Simulation summary

crystal; space group; case; method; remark; result
tetragonal SnIn2Ag; P4mm; -; SCAN; -; density of states within about 0.2 eV of the Fermi energy 0.362 states/eV per atom
trigonal Al3InPAs3; P3m1; -; r²SCAN; -; bulk modulus K 74 GPa
fluorite CaF2(110)/SiC(110) (F-43m) heterojunction; -; -; r2SCAN+rVV10 with HSE06 band edges; -; "barrier height for holes going from CaF2 to SiC -5.23 eV; barrier height for electrons going from SiC to CaF2 2.04 eV"
tetragonal AlPd9Hf2; P4/mmm; -; r²SCAN; -; "Hf 5d partial density of states at the Fermi level per eV per Hf atom 0.29; Pd 4d partial density of states at the Fermi level per eV per Pd atom 0.12; Al 3p partial density of states at the Fermi level per eV per Al atom 0.13"
tetragonal Cu3PdBa2Sb4; P-4m2; -; r²SCAN; -; "magnitude of the Pd quadrupole coupling constant 16.5 MHz; highest Pd NQR frequency 4.94 MHz"
Sr3BN3; P4/mmm; interstitial N; r2SCAN with HSE06 band edges; -; "E_ZPL (hole capture, initial charge -1) 0.74 eV; relaxation energy for hole capture in charge state -1 0.60 eV; average vibrational quantum for hole capture by a center of charge -1 82 meV; lower limit on the Huang–Rhys factor for hole capture by a center of charge -1 7.4; classical NMP hole-capture barrier (initial charge state -1) 0.01 eV"
tetragonal GaNi4Sc2Ge3; P-4m2; -; r²SCAN; -; "number of 4p electrons per gallium atom in filled states 2.4; normalized first moment of the occupied Ga 4p projected density of states about EF -4.03 eV; number of 4s electrons per germanium atom in filled states 1.4; normalized first moment of the occupied Ge 4s projected density of states about EF -9.41 eV; number of 4p electrons per germanium atom in filled states 3.2; normalized first moment of the occupied Ge 4p projected density of states about EF -3.70 eV"
rhombohedral InBi3Ag4S8; R-3m; -; r²SCAN; -; bulk modulus K 68 GPa
monoclinic Pd2Y6S; P21/c; -; r²SCAN; -; "number of 4d electrons per yttrium atom in filled states 2.0; normalized first moment of the occupied Y 4d projected density of states about EF -1.59 eV; number of 4d electrons per palladium atom in filled states 9.2; normalized first moment of the occupied Pd 4d projected density of states about EF -3.45 eV; number of 3p electrons per sulfur atom in filled states 4.6; normalized first moment of the occupied S 3p projected density of states about EF -5.10 eV"
hexagonal Bi2Te3 (dibismuth tritelluride); P63/mmc; -; vdW-DF-cx; -; magnetization M 0.00 μB/atom
InGaZnO4; P2/m; Li on Zn's site next to N on O's site, an ordered alloy; PBE0; "Li_Zn–N_O(+4) has rearranged away from the named sites; Li_Zn–N_O(+4) may not be converged; N_O(+4) may not be converged"; binding energy of the complex for (Li_Zn–N_O)[4+] from Li_Zn[0] + N_O[4+] (positive if bound) 1.00 eV
rhombohedral HfY2CaO6; R3; -; r²SCAN; -; C15 7.3 GPa